Computed values

La5AgSi3 (P-62m) / r²SCAN / magnetic polarization J 0.081 T / spin polarization ratio at the Fermi level 26 %
AlCr3VSe8 (R3m) / r²SCAN / magnetic polarization J 0.42 T
KFeTeO6 (P312) / r²SCAN+U / magnetic polarization J 0.26 T
C22H30N12NiO8 (P-1) / r²SCAN+rVV10 / magnetic polarization J 0.036 T
YbPdGe (Imm2) / r²SCAN / magnetic polarization J 0.004 T / spin polarization ratio at the Fermi level -7 %
CuAl2O4 (Cm) / r²SCAN / magnetic polarization J 0.18 T / spin polarization ratio at the Fermi level -100 %
U20Si16C3 (P6/mmm) / r²SCAN / magnetic polarization J 0.50 T / spin polarization ratio at the Fermi level 47 %
LaMgSi (P4/nmm) / r²SCAN / magnetic polarization J 0.13 T / spin polarization ratio at the Fermi level 0.0 %
Zr2CuGe (P2_1/m) / r²SCAN / magnetic polarization J 0.057 T / spin polarization ratio at the Fermi level -6 %
Fr2RbZnF6 (Fm-3m) / r²SCAN / magnetic polarization J 0.059 T / spin polarization ratio at the Fermi level -100 %
MnNiRh4Ga2 (P4/mmm) / r²SCAN / magnetic polarization J 0.76 T / spin polarization ratio at the Fermi level -33 %
MnCu5Zn8 (C2) / r²SCAN / magnetic polarization J 0.26 T / spin polarization ratio at the Fermi level -26 %
Cs3EuF7 (Cm) / r²SCAN / magnetic polarization J 0.22 T
Cs2Cu2P6O18·8H2O (P-1) / r²SCAN+U / magnetic polarization J 0.039 T
ZrNiAuAl (P6_3mc) / r²SCAN / magnetic polarization J 0.039 T / spin polarization ratio at the Fermi level 40 %
K4Y3MnS8 (R-3m) / r²SCAN+rVV10 / magnetic polarization J 0.12 T / spin polarization ratio at the Fermi level 100 %